Ga3AlP4 in P3m1 / PET-MAD-S 1.6 (machine-learned potential) / cell volume V 162.7 Å³ / number of formula units Z 1
Cu1 O5 Rb3 Sn1 in P2₁/m, no. 11 / r2SCAN+rVV10 / cell volume V 379.0 Å³ / number of formula units Z 2
PtAgCu2 in R-3m / PBEsol / cell volume V (hexagonal axes, Z = 3) 164.9 Å³
Cl9 Cu2 K3 Pu1 in C2/m, no. 12 / r2SCAN+U+rVV10 / cell volume V 775.2 Å³ / number of formula units Z 2 / volume per atom 25.84 Å³
Ba(BrO3)Br in Pnma / r2SCAN / cell volume V 494.4 Å³ / number of formula units Z 4 / volume per atom 20.60 Å³
double perovskite cesium sodium scandium chloride in Fm3̄m, no. 225 / PET-MAD-S 1.6 (machine-learned potential) / cell volume V 1156 Å³ / number of formula units Z 4
Ag1 Pd2 Zr1 in I4/mmm, no. 139 / HSE06 / cell volume V 133.3 Å³ / number of formula units Z 2
zinc tetraphosphide in P4₁2₁2, no. 92 / PET-OMat-S (machine-learned potential) / cell volume V (Z = 4) 371.5 Å³